Computed values

PbTiAs2O8 (space group C2/m), +4.5% biaxial strain in the (010) plane / vdW-DF2 (remark: doubtful) / direction-averaged hole mass mh (harmonic mean) 2.215 m_0
SrLaMg2Rh (space group P4/mmm) / r²SCAN / unscreened plasma energy of the conduction electrons 3.79 eV / minimum principal-axis bare plasma energy ħω_p,min 3.28 eV / lowest bulk plasmon energy 11.58 eV / solar absorptance αs (opaque) 46 % / visible light transmission (VLT) through a 10 nm film 36 % / spectral extent of optical hyperbolicity 0.00 eV
Zr2PtSi2 (space group Immm) / AM05 / N(E) within ~0.2 eV of EF 0.547 states/eV per atom
MnNi4Ir (space group Cmmm) / r²SCAN / magnetization M 1.11 μB per atom
ZnIn2Se4 (space group I-4), (103)-oriented surface / r2SCAN+rVV10 / surface energy per unit area 0.66 J m⁻²
Fe3Se4 (space group I4_1) / r2SCAN + SOC / MAE density -0.39 MJ/m³ / E_MCA -0.15 meV per magnetic atom
litharge (PbO), Mo on the Pb site, 1 in 16 / r2SCAN+rVV10 (remark: doubtful) / highest spin magnetic moment among all atomic sites 1.145 Bohr magnetons
NBrCl (space group P-1), +2.4% biaxial strain in the (100) plane, other dimensions held / rVV10 / wavenumber of the lowest-lying optical phonon at the Brillouin zone centre (negative if imaginary) 34.60 1/cm
C10H8AgN2O10V4 (space group P-1) / r2SCAN+rVV10 / first-neighbor distance r(C–H) 1.08 angstrom / first-neighbor distance r(C–N) 1.34 angstrom / nearest-neighbour spacing d(C–C) 1.38 angstrom / first-neighbor distance r(V–O) 1.58 angstrom / first-neighbor distance r(Ag–N) 2.10 angstrom
Fe3F8·2H2O (space group P-1), (111) surface, ending in 2 H over O, half a plane of F and F, from the bulk band edges / r2SCAN+U / surface electron affinity χ 4.82 eV
Mg3RhGa2 (space group Immm) / r²SCAN / N(EF) 0.44 per eV per atom
MnP-type IrSi / r2SCAN+rVV10 / compression modulus 237 GPa
ordered ZnSe0.875S0.125 (space group F-43m), S antisite on the Zn site, site 16e at 0.62 0.62 0.62 / HSE06 (remark: further charges may be stable) / (+/0) donor level above the valence band 0.33 eV / (+/0) donor level below the conduction band 2.13 eV / (0/2-) transition level above the valence band 1.59 eV / (0/2-) transition level below the conduction band 0.87 eV
Au4AlSn5 (space group C2/m) / r²SCAN / unscreened plasma energy of the conduction electrons 5.58 eV / minimum principal-axis bare plasma energy ħω_p,min 3.82 eV / lowest bulk plasmon energy 11.25 eV / plasmonic FOM (−Re ε/Im ε) at 633 nm 0.70 / solar absorptance αs (opaque) 26 % / visible light transmission (VLT) through a 10 nm film 18 %
La2MgP2 (space group P4/mbm) / r²SCAN / La 5d projected DOS at the Fermi level (states/eV per La atom) 0.17 / La 4f projected DOS at the Fermi level (states/eV per La atom) 0.026 / P 3p projected DOS at the Fermi level (states/eV per P atom) 0.052
BaHfAs2 (space group R-3m) / rev-vdW-DF2 / single-crystal elastic constant C13 47.56 GPa / single-crystal elastic constant C33 123.3 GPa / single-crystal elastic constant C44 55.20 GPa / νH 0.247 / aggregate compressional wave velocity VP 4.101 km/s / polycrystalline shear wave velocity 2.376 km/s
Cs2BiOF5 (space group I4mm) / SevenNet-0 (machine-learned potential) / wavenumber of the lowest-lying optical phonon at the Brillouin zone centre (negative if imaginary) 10.09 1/cm
BaMo2O3(PO4)(P2O7) (space group Cc) / r2SCAN+U / magnetization 0.043 T
NaMnPaSe4 (space group Imma) / r2SCAN+rVV10 / modulus of the manganese nuclear quadrupole coupling e²Qq/h 15.0 MHz / highest Mn NQR frequency 4.18 MHz
NbNi2 (space group Cmcm), (110)-oriented surface, 7.7 Å film / vdW-DF3-opt1 / E_vac − EF 3.94 eV
Pt4Cu3Sb (space group I4/mmm) / r²SCAN / absorption cross section per unit volume of a small sphere in water from 400 to 700 nm 16 μm²/μm³ / absorption cross section per unit volume of a small sphere in water from 700 to 1350 nm 5.4 μm²/μm³
NbZn2 (space group I4/mmm) / rev-vdW-DF2 (remark: without LO-TO splitting) / ω_max(Γ) 211 1/cm
CsKS (space group F-43m) / HSE06 / minimum effective mass of holes over all directions at the HSE06 level 2.21 m_0 / HSE06 hole effective mass along the heaviest direction 2.21 m_0 / smallest HSE06 direct gap between the top two valence bands near the band edge 0.00 eV / assured m*_DOS,h (HSE06) 10.76 m_0
WRe2S2Se4 (space group Cm) / rVV10 / average volume per atom 20.4 Å^3/atom
TiFeNi14 (space group P4/mmm) / r²SCAN / local magnetic moment on Ti -0.28 Bohr magnetons / local magnetic moment on Fe 3.22 Bohr magnetons
V4MnAl (space group P4/mmm), Nb on the vanadium site (next to 4 Al, 1 Mn and 9 V), 1 in 16 / LDA (remark: doubtful: it includes the strain energy of another functional's geometry) / substitution energy 0.35 eV
La3YSb4 (space group Cmmm) / vdW-DF2 / formation enthalpy -1.25 eV per atom
SrSbAsO6 (space group P312) / r2SCAN shifted to the HSE06 gap / ordinary refractive index at 589 nm 1.83 / c-axis refractive index at 589 nm 1.78
Rb2CuGeCl5 (space group Cmc2_1) / r2SCAN+rVV10 / average electron effective mass 0.87 m_0
RhSbP (space group P2_1/c), conduction-band electrons / HSE06 + SOC / (PF/τ)_max (300 K, abs(S) ≥ 100 μV/K) 22 ×10¹⁰ W/(m K² s)
C6H7NTe3 (space group P21/m) / HSE06+D3 / average electron effective mass 1.36 m_0
Rh6Zn5Si (space group Immm) / r²SCAN / intensity reflection coefficient at 450 nm 50 % / intensity reflection coefficient at 550 nm 50 % / intensity reflection coefficient at 633 nm 49 % / intensity reflection coefficient at 650 nm 49 %